Computed values

ScPt5Sb (P4/mmm) by r²SCAN+D3(BJ) → cell volume 119.2 Å³, number of atoms in the cell 7, volume per atom 17.03 Å³
TiZrMoSi6 (P2, monoclinic) by MACE-MPA-0 (machine-learned potential) → cell volume (9 atoms) 131.9 Å³
Sr6Ag3AlSn2 (C2, monoclinic) by r²SCAN+D3(BJ)-ATM → volume of the conventional unit cell 782.8 Å³, number of formula units Z 2
Nb2Ru (I4/mmm, tetragonal) by r2SCAN → conventional cell volume 99.26 Å³, number of atoms in the cell 6, volume per atom 16.54 Å³